Simulation summary

Task: estimate the r2SCAN+rVV10 result for Ba4LaS5 in I4/m.
Answer: mean Bader charge (Ba) 1.39 e, mean Bader charge (La) 1.84 e and mean Bader charge (S) -1.48 e

Task: estimate the r2SCAN result for copper indium titanium selenide (Cu3InTiSe4) in #11.
Answer: mean Bader charge (Cu) 0.35 e, mean Bader charge (In) 0.71 e, mean Bader charge (Ti) 1.60 e and mean Bader charge (Se) -0.84 e

Q: What does r2SCAN give for intermetallic Ti6FeIn2 in #38?
A: The mean Bader charge (Ti) is 0.88 e, the mean Bader charge (Fe) is -2.33 e and the mean Bader charge (In) is -1.49 e.

Q: What does r2SCAN give for silver chromium diselenide in #166?
A: The mean Bader charge (Ag) is 0.27 e, the mean Bader charge (Cr) is 1.28 e and the mean Bader charge (Se) is -0.78 e.

Task: estimate the r2SCAN+rVV10 result for copper germanium telluride in #44.
Answer: mean Bader charge (Cu) 0.19 e, mean Bader charge (Ge) 0.39 e and mean Bader charge (Te) -0.26 e

Task: estimate the r2SCAN result for intermetallic RhAuZn4 in #71.
Answer: mean Bader charge (Rh) -0.54 e, mean Bader charge (Au) -0.70 e and mean Bader charge (Zn) 0.31 e

Task: estimate the r2SCAN result for intermetallic LaIr2 in #227.
Answer: mean Bader charge (La) 1.49 e and mean Bader charge (Ir) -0.74 e

Q: What does r2SCAN give for intermetallic Hf2Ni4ZnIn in #164?
A: The mean Bader charge (Hf) is 1.65 e, the mean Bader charge (Ni) is -0.85 e, the mean Bader charge (Zn) is 0.01 e and the mean Bader charge (In) is 0.08 e.